PET-OMat-S (machine-learned potential) predicts that CuS in P63mc (-2.4% biaxial strain in the (0001) plane) has a lowest optical phonon at the zone centre (negative if imaginary) of 26.82 cm⁻¹.